At the LDA level, InSbSe3 [Cmc2_1] shows a formation energy of -0.36 eV/atom.